DFT results

Compound  Space group  Theory  Remark  Result
FeTaO4 (iron orthotantalate)  C2/m, no. 12  r2SCAN+U  -  unit cell volume 307.0 Å³; number of atoms in the cell 24
In2TeSe  R-3m, no. 166  r2SCAN  -  unit cell volume (hexagonal axes, 12 atoms) 332.0 Å³; volume per atom 27.67 Å³
Ga5PN3Sb  Imm2  PBEsol  -  unit cell volume (Z = 2) 314.3 Å³
Li4Ti2SiGeO10  P-4m2  PBE+U  -  unit cell volume (18 atoms) 195.6 Å³; volume per atom 10.87 Å³
Mg2SiO4 (dimagnesium silicate)  Fddd, no. 70  PBEsol  -  unit cell volume (56 atoms) 585.6 Å³
AgO2  Cmcm, no. 63  vdW-DF  -  unit cell volume (12 atoms) 157.0 Å³
Nb7Ge  C2/m, no. 12  r2SCAN  -  unit cell volume 281.9 Å³; number of atoms in the cell 16
Rb3ErO3  C2/m, no. 12  r2SCAN  -  unit cell volume 658.6 Å³; number of atoms in the cell 28
D022 tantalum trialuminide  -  BLYP  -  unit cell volume 131.3 Å³; number of formula units Z 2
zinc-blende mercury(II) telluride  -  r2SCAN  -  unit cell volume 284.5 Å³; number of formula units Z 4
Au (gold)  C2/m, no. 12  LDA  doubtful  unit cell volume (6 atoms) 99.77 Å³
La2ScAlO6  Fm-3m, no. 225  LAK  -  unit cell volume (40 atoms) 491.6 Å³
NbIr2  I4_1/amd, no. 141  PBEsol  -  unit cell volume 188.8 Å³; number of atoms in the cell 12
Ta2TiVSi4  Pmm2, no. 25  HISS  doubtful: it relaxed to a cell whose proportions differ from the given one's by over 8%  unit cell volume 116.6 Å³; number of formula units Z 1
Zn3GaAlSe6  R3m, no. 160  HISS  -  unit cell volume (hexagonal axes) 742.1 Å³; number of atoms in the cell 33; volume per atom 22.49 Å³
SrB2O2F4  P21/c  PBE  -  unit cell volume (18 atoms) 234.4 Å³
CsDyZnSe3  Cmcm, no. 63  r2SCAN  -  unit cell volume (Z = 4) 730.1 Å³; volume per atom 30.42 Å³
vacancy-ordered double perovskite cesium chlorostannate  Fm-3m, no. 225  LDA  -  unit cell volume 992.8 Å³; number of atoms in the cell 36
Sr3LaPd8  R3m, no. 160  r2SCAN  -  unit cell volume (hexagonal axes) 725.8 Å³; number of formula units Z 3
Nowotny–Juza lithium zinc arsenide  -  PBEsol  -  unit cell volume (Z = 4) 202.9 Å³
Zr6MnSn2  P-62m, no. 189  HSE06  -  unit cell volume 192.3 Å³; number of atoms in the cell 9
Ni2Ga3  P-3m1  r2SCAN  -  unit cell volume 67.95 Å³; number of atoms in the cell 5; volume per atom 13.59 Å³
MgO (magnesium monoxide)  P6_3mc, no. 186  PBE  -  unit cell volume 97.63 Å³; number of atoms in the cell 8
Sc3CoC4  Immm, no. 71  r2SCAN  -  unit cell volume (16 atoms) 176.8 Å³
AgAl  P2/m, no. 10  LDA  -  unit cell volume (6 atoms) 94.73 Å³; volume per atom 15.79 Å³
Ba2Ag2Zn4GaPb  C2, no. 5  r2SCAN  -  unit cell volume (20 atoms) 479.4 Å³
Cs3Ag2AuP2  C2/m, no. 12  HSE06  -  unit cell volume 522.7 Å³; number of formula units Z 2
Ag3CuCl2Br2  R-3m, no. 166  PET-OMAD-S (machine-learned potential)  -  unit cell volume (hexagonal axes, 24 atoms) 486.1 Å³
Sr3Ca2Au2  C2/m, no. 12  r2SCAN  -  unit cell volume (14 atoms) 507.1 Å³
EuIBr  Pnma  r2SCAN+rVV10  -  unit cell volume (12 atoms) 383.0 Å³
RuO4 (ruthenium tetraoxide)  C2/c, no. 15  r2SCAN+D3(BJ)  -  unit cell volume (20 atoms) 291.0 Å³
TiMnH  P4/mmm, no. 123  r2SCAN  -  unit cell volume (3 atoms) 31.92 Å³